1. Cu2GeO3 [Cc]: DFT-HSE06 cell volume (Z = 4) 309.4 Å³
2. tetragonal dimanganese boride (Mn2B) [I4/mcm]: DFT-PBEsol cell volume (Z = 4) 102.0 Å³
3. rhombohedral AlBAs2 [R3m]: DFT-r2SCAN cell volume (hexagonal axes) 437.0 Å³, number of atoms in the cell 24
4. tetragonal MnFeGa [I4mm]: PET-OMat-S (machine-learned potential) cell volume (6 atoms) 70.04 Å³, volume per atom 11.67 Å³
5. hexagonal CsBa2 [P63/mmc]: MACE-MPA-0 (machine-learned potential) cell volume (12 atoms) 958.4 Å³
6. tetragonal platinum(II) sulfide (PtS) [P42/m]: PET-OMAD-S (machine-learned potential) cell volume 269.4 Å³, number of formula units Z 8
7. YIn2AlN4 [I-4]: DFT (LDA) cell volume (16 atoms) 226.1 Å³
8. tetragonal Tl4SnTe3 [I4/mcm]: r2SCAN+rVV10 cell volume 1015 Å³, number of formula units Z 4
9. hexagonal RbNbMo2Se6 [P-62m]: r2SCAN+rVV10 cell volume 261.2 Å³, number of atoms in the cell 10, volume per atom 26.12 Å³
10. tetragonal VW2Si6 [I4/mmm]: DFT-PBEsol cell volume (Z = 2) 235.5 Å³
11. hexagonal TaMoCN [P-6]: DFT-r2SCAN cell volume 135.8 Å³, number of formula units Z 3
12. hexagonal scandium monoselenide (ScSe) [P63/mmc]: DFT (LDA) cell volume 76.99 Å³, number of atoms in the cell 4
13. tetragonal NiPdAuZn3 [I4/mmm]: SG4 cell volume (24 atoms) 324.4 Å³
14. tetragonal NaAgZn2F6 [P4/mmm]: PET-MAD-S 1.6 (machine-learned potential) cell volume (10 atoms) 126.0 Å³
15. rhombohedral Ca2ZrHfO6 [R3m]: DFT-PBE cell volume (hexagonal axes) 427.3 Å³, number of atoms in the cell 30
16. tetragonal Li3PTe4 [I-42m]: DFT-PBEsol (remark: doubtful: it relaxed to a cell whose proportions differ from the given one's by over 8%) cell volume (16 atoms) 454.6 Å³
17. cubic CaHg3Te4 [P-43m]: r2SCAN+rVV10 cell volume (8 atoms) 295.8 Å³
18. hexagonal titanium monotelluride (TiTe) [P-6m2]: DFT-PBEsol cell volume 40.80 Å³, number of formula units Z 1, volume per atom 20.40 Å³
19. tetragonal Rb2KNiF6 [I4/mmm]: r2SCAN+U cell volume (Z = 2) 331.8 Å³
20. trigonal Rb3KMn2Cl9 [P-3m1]: r2SCAN+U+rVV10 cell volume 425.1 Å³, number of formula units Z 1
21. orthorhombic CsKSrBr4 [Imma]: DFT-r2SCAN cell volume (Z = 4) 1298 Å³
22. monoclinic HgAu2SiSe2S2 [C2]: DFT-r2SCAN cell volume 412.5 Å³, number of atoms in the cell 16
23. rhombohedral CoCu [R-3m]: PET-OMat-S (machine-learned potential) cell volume (hexagonal axes, Z = 3) 67.86 Å³
24. PbSb2O6-type strontium metaantimonate [P-31m]: r2SCAN+rVV10 cell volume 129.2 Å³, number of formula units Z 1